First-principles data

1. monoclinic GdTaO4 (gadolinium tantalum oxide) (space group P2/c, no. 13), at 600 K: DFT (r2SCAN) κ_L 3.7 W/(m·K), monoisotopic lattice thermal conductivity 3.7 W/(m·K), phonon thermal conductivity for a grain size of 100 nm 3.0 W/(m·K), lattice contribution to the thermal diffusivity 1.2 mm²/s, isochoric volumetric heat capacity 3.03 MJ/(m³ K), specific-heat-weighted anharmonic phonon linewidth in percent of frequency 4.0
2. tetragonal BaYCuCoO5 (space group P4mm, no. 99), at 600 K: r²SCAN+U lattice thermal conductivity along the a axis 3.2 W/(m·K), κ_ph ∥ b 3.2 W/(m·K), phonon thermal conductivity parallel to c 1.4 W/(m·K)
3. Sr2FeF6 (space group P21/c), at 300 K: r²SCAN+U lattice thermal conductivity along the a axis 1.3 W/(m·K), κ_ph ∥ b 1.9 W/(m·K), phonon thermal conductivity parallel to c 1.6 W/(m·K)
4. rhombohedral YAuTe2 (yttrium gold telluride) (space group R3m, no. 160), at 300 K: r²SCAN+rVV10 κ_L 0.93 W/(m·K), monoisotopic lattice thermal conductivity 0.94 W/(m·K), phonon thermal conductivity for a grain size of 100 nm 0.62 W/(m·K), lattice contribution to the thermal diffusivity 0.72 mm²/s, isochoric volumetric heat capacity 1.30 MJ/(m³ K), specific-heat-weighted anharmonic phonon linewidth in percent of frequency 6.6